| compound | space group | functional | remark | result |
|---|---|---|---|---|
| BaB$_2$SiTe$_6$ | P1 | PBEsol | - | volume 27.9 Å^3/atom |
| fcc Au(111)/tetragonal CdZnTe$_2$(100) [zincblende (110)] interface | - | r2SCAN+rVV10 | this method failed a lab check: work of separation | interfacial work of separation 0.924 J/m^2 |